{"compound": "RbGeTaS5", "space_group": "P-1, No. 2", "method": "r2SCAN+rVV10", "unit-cell volume [Å³]": 396.0, "number of atoms in the cell": 16}
{"compound": "TiSiC2", "space_group": "R3m, No. 160", "method": "DFT-LDA", "unit-cell volume (hexagonal axes, Z = 3) [Å³]": 136.6}
{"compound": "MgPbZn4S6", "space_group": "R3m, No. 160", "method": "DFT (PBEsol)", "unit-cell volume (hexagonal axes, Z = 3) [Å³]": 800.3}
{"compound": "Ta (tantalum metal)", "space_group": "Im-3m, No. 229", "method": "PET-OMAD-S (machine-learned potential)", "unit-cell volume [Å³]": 35.33, "number of atoms in the cell": 2}
{"compound": "WPd2", "space_group": "Immm", "method": "SevenNet-0 (machine-learned potential)", "unit-cell volume [Å³]": 91.26, "number of atoms in the cell": 6}
{"compound": "Mg3Ni4Ge4", "space_group": "Immm, No. 71", "method": "r2SCAN meta-GGA", "unit-cell volume [Å³]": 324.7, "number of atoms in the cell": 22, "volume per atom [Å³]": 14.76}
{"compound": "Sc4Nb3Se", "space_group": "Cmmm, No. 65", "method": "r2SCAN meta-GGA", "unit-cell volume [Å³]": 337.6, "number of atoms in the cell": 16}
{"compound": "Rb2Al2Se3S", "space_group": "P1, No. 1", "method": "r2SCAN meta-GGA", "unit-cell volume [Å³]": 249.6, "number of formula units Z": 1}